With HSE06, we obtain for a Ga–Hf defect pair (GaAl–HfAl) in θ-alumina (remark: shallow levels aren't counted) a highest stable charge state of 1 e and a lowest stable charge state of -1 e.